fluorite CaF$_2$, Na–O defect pair (NaCa–OF)
functional: PBE0
remark: the host may rearrange around Na_Ca–O_F(0)
(0/−) CTL above the VBM: 3.38 eV

orthorhombic Ba$_2$Nb$_2$O$_7$ [Cmc2$_1$], substitutional F on the O site (FO), at (0, 0.3, 0.21), Wyckoff 4a
functional: hybrid DFT (HSE06)
(+/0) CTL above the VBM: 3.44 eV
(+/0) CTL below the CBM: 0.82 eV